| crystal | symmetry | system | theory | remark | result |
|---|---|---|---|---|---|
| VSn2PtS8 | #10 | -2.4% uniaxial strain along [100] | rev-vdW-DF2 | - | volume per atom 20.4 Å³/atom |
| LaAmO4 | #166 | - | r2SCAN | - | unscreened plasma energy of the conduction electrons 1.54 eV; smallest eigenvalue of the unscreened plasma frequency tensor 0.32 eV; energy of the lowest-lying plasmon 13.95 eV; solar absorptance αs (opaque) 77 %; fraction of daylight transmitted by a 10-nm-thick film 70 %; energy width ΔE of the hyperbolic window 0.00 eV |
| Sc3PtGa3Si2 | #189 | - | r2SCAN-L | - | heat of formation -0.75 eV/atom |
| Sr3Al2P4 | #15 | small electron polaron | r2SCAN | no self-trapped carrier was found | trapping energy 0.00 eV |
| La3AgO6 | #10 | - | r2SCAN | - | bulk modulus 120 GPa |
| RbBaAlH6 | #216 | - | r2SCAN | - | r2SCAN band gap without spin-orbit coupling 3.45 eV |
| calcium iodide | #164 | on the r2SCAN+rVV10 structure | GLLB-SC | - | calculated direct band gap 6.61 eV |
| Cs2ThU3O12 | #166 | - | r2SCAN | - | mn* parallel to the (001) plane 13 mₑ |
| Fe3Pd4Cu | P4/mmm | - | r2SCAN | - | shear modulus 65 GPa; E-modulus 174 GPa |
| TiPH | #187 | - | r2SCAN | - | abs. cross section per particle volume (small sphere in water, 400–700 nm) 14 μm²/μm³; abs. cross section per particle volume (small sphere in water, 700–1350 nm) 2.4 μm²/μm³ |
| CaCdPH | #186 | (11-20) facet, 4.2 Å film | r2SCAN+D3(BJ)-ATM | doubtful: it includes the strain energy of another functional's geometry | γ_surf 0.80 J/m² |
| In3GaN4 | Cm | - | r2SCAN | - | calculated direct band gap 0.33 eV |
| PtRhCu2 | Fm-3m | - | WC | - | magnetic moment per atom 0.16 μ_B/atom |
| ZnScCrS4 | #74 | - | r2SCAN | - | maximum phonon frequency 414 cm^-1; highest Γ-point LO phonon wavenumber 402 cm^-1; average phonon frequency 233 cm^-1; TD derived from the average phonon frequency 447 K; widest phononic band gap 0 cm^-1; zero-point vibrational energy 43.4 meV per atom |
| ZnCdSn2Sb4 | #82 | - | HSE06 | - | calculated electronic band gap 0.28 eV |
| R3m MoS2(0001) on R-3m CuAlO2(11-20) | - | - | r2SCAN+rVV10 | - | ideal work of separation (W_sep) 0.490 J/m²; minimum distance across the interface d_min 2.63 Å; dipole-induced potential shift at the interface 0.478 eV |
| LaInGeS4 | #4 | - | r2SCAN with spin–orbit coupling | - | intrinsic Seebeck coefficient at 900 K 135 μV/K |
| NiAs-type PtSn | - | -0.8% biaxial strain in the (11-20) plane | PBEsol | - | min. optical phonon freq. at Γ (imag. as negative) 75.44 cm^-1 |
| GaGeAsS | #156 | electron carriers | HSE06 with spin–orbit coupling | - | maximum S²σ/τ at 300 K for abs(S) ≥ 100 μV/K 26 ×10¹⁰ W/(m K² s) |
| Y2FeGa8 | #123 | - | r2SCAN | - | C11 154 GPa; C12 29.7 GPa; C13 45.9 GPa; C33 153 GPa; C44 49.4 GPa; C66 45.3 GPa |
| Rh4AuMg3 | I4/mmm | - | PET-MAD-S 1.6 (machine-learned potential) | - | heat of formation -0.35 eV/atom |
| Th2Re2Si2C | #12 | - | r2SCAN | - | volume per atom 18.5 Å³/atom |
| Ca2Ru2O7 | Ima2 | (010) surface, ending in half a plane of O over half a plane of Ca2Ru2, half a plane of O and O, from the bulk band edges | r2SCAN | - | surface EA 5.05 eV |
| LiSi3BO8 | #1 | gap: HSE06, wavelength: 589, thickness: 500 | r2SCAN with independent particles and HSE06's gap | - | spread in the absorption edge across light polarizations 0.33 eV; α at λ = 589 nm 0.00 per μm; photovoltaic efficiency limit for an absorber thickness of 500 nm 0.0 %; high-frequency dielectric constant ε∞ in the independent-particle approximation 2.38; Abbe's number 91.9 |